Computed values

With r²SCAN+rVV10, we obtain for a Nb3Al2C(100) [P4_132]/W(100) [Im-3m] stack a work of separation of 6.19 J/m², a shortest distance across of 2.08 Å and a contact potential of -0.457 eV. With r²SCANh, we obtain for NaAcMg4Zn12N12 [P1] an energy of formation of -0.3 eV per atom. Calculations on Mo2Fe3Ni [P6_3/mmc, hexagonal] with DFT-r2SCAN yield a mean Bader charge (Mo) of 0.40 e, a mean Bader charge (Fe) of -0.08 e and a mean Bader charge (Ni) of -0.56 e. With r²SCAN with HSE06 band edges, we obtain for a V_O center in CaBi4O9 [P2/c, monoclinic] (2f site at (0.5, 0.43, 0.25)) (remark: further charges may be stable; From another starting structure this defect rearranged the whole cell, so a lower form exists, its energies are upper limits, and its levels may be wrong) a unpaired electrons (charge +2) of 0.00, a unpaired electrons (charge 0) of 0.00, a unpaired electrons (charge -1) of 1 and a unpaired electrons (charge -2) of 0.00.